{"compound": "MgHgTe₂", "space_group": "Pmc2₁", "method": "r2SCAN+rVV10", "net moment [μB/formula unit]": 0.00}
{"compound": "Ba₂ScZr₂N₃", "space_group": "P4/nmm", "method": "r2SCAN", "remark": "the magnetic order is undecided", "net moment [μB/formula unit]": 0.57}
{"compound": "Sr₂V₂Ir₄Ge₃", "space_group": "Cmcm", "method": "PBE", "net moment [μB/formula unit]": 0.00}
{"compound": "Na₂V₃O₈", "space_group": "P4bm", "method": "r2SCAN", "net moment [μB/formula unit]": 1.00}
{"compound": "Zr(CN₂)₂", "space_group": "Pnnm", "method": "r2SCAN+rVV10", "net moment [μB/formula unit]": 0.00}
{"compound": "K₂Pd", "space_group": "Fm3̄m", "method": "r2SCAN+rVV10", "net moment [μB/formula unit]": 0.00}
{"compound": "Gd₂Pd₃Pt₃", "space_group": "Im3̄m", "method": "r2SCAN", "remark": "the magnetic order is undecided", "net moment [μB/formula unit]": 0.00}
{"compound": "MnPd₇Ge₂", "space_group": "I4/mmm", "method": "r2SCAN", "net moment [μB/formula unit]": 0.00}
{"compound": "MgGeTeO₆", "space_group": "P4₂nm", "method": "r2SCAN+U+rVV10", "net moment [μB/formula unit]": 0.00}
{"compound": "InZrF7", "space_group": "P21", "method": "PBE", "net moment [μB/formula unit]": 0.00}
{"compound": "Hf₂VW", "space_group": "Fm3̄m", "method": "HSE06", "remark": "another spin order may be lower", "net moment [μB/formula unit]": 2.40}
{"compound": "Ba₄Sr₂Mg₂MnZrMo₂O₁₈", "space_group": "Immm", "method": "r2SCAN+U", "net moment [μB/formula unit]": 0.00}
{"compound": "Ag₂Sb₂O₇", "space_group": "R3̄m", "method": "r2SCAN", "net moment [μB/formula unit]": 0.00}
{"compound": "Cu3ZnTi24Se48I", "space_group": "Pm", "method": "r2SCAN+rVV10", "net moment [μB/formula unit]": 0.00}
{"compound": "RuPt₃", "space_group": "P4/nmm", "method": "r2SCAN", "net moment [μB/formula unit]": 0.00}
{"compound": "LiAgNi₂O₄", "space_group": "P6₃/mmc", "method": "PBE+U", "remark": "another spin order may be lower", "net moment [μB/formula unit]": 2.0}
{"compound": "Zr2PON", "space_group": "Pnma", "method": "r2SCAN+rVV10", "net moment [μB/formula unit]": 0.00}
{"compound": "Mn₆GaAl", "space_group": "P4/mmm", "method": "r2SCAN", "net moment [μB/formula unit]": 0.00}
{"compound": "InSnO2", "space_group": "I4/mmm", "method": "r2SCAN", "net moment [μB/formula unit]": 0.00}
{"compound": "CsFeInF6", "space_group": "C2", "method": "r2SCAN+U", "net moment [μB/formula unit]": 4.00}
{"compound": "VCo₄Ga₃", "space_group": "I4/mmm", "method": "r2SCAN+SOC", "remark": "other calculations of this phase find no net moment", "net moment [μB/formula unit]": 2.46}
{"compound": "SrVO3F", "space_group": "R3", "method": "r2SCAN", "net moment [μB/formula unit]": 0.00}
{"compound": "ScRhBi", "space_group": "F-43m", "method": "r2SCAN+rVV10", "net moment [μB/formula unit]": 0.00}
{"compound": "Cs₄ZnSe₃", "space_group": "P2₁3", "method": "r2SCAN+rVV10", "net moment [μB/formula unit]": 0.00}
{"compound": "LiSi₂P₃", "space_group": "Cmc2₁", "method": "HSE06", "net moment [μB/formula unit]": 0.00}
{"compound": "Sr2AgSc2Ge2VO12", "space_group": "C2/c", "method": "r2SCAN", "net moment [μB/formula unit]": 0.00}
{"compound": "B2 MnNi", "space_group": "Pm-3m", "method": "r2SCAN", "net moment [μB/formula unit]": 4.8}
{"compound": "Mg₂ScNbO₆", "space_group": "R3", "method": "PBE", "net moment [μB/formula unit]": 0.00}
{"compound": "strontium indium sulfide", "space_group": "Cccm", "method": "PBE", "net moment [μB/formula unit]": 0.00}
{"compound": "KBa₅Hf₄OsReO₁₈", "space_group": "P2/m", "method": "r2SCAN", "net moment [μB/formula unit]": 0.00}
{"compound": "CsZnGaF6", "space_group": "Imma", "method": "r2SCAN0", "net moment [μB/formula unit]": 0.00}
{"compound": "BaLa₄Ag₅", "space_group": "P4/mmm", "method": "r2SCAN", "net moment [μB/formula unit]": 0.00}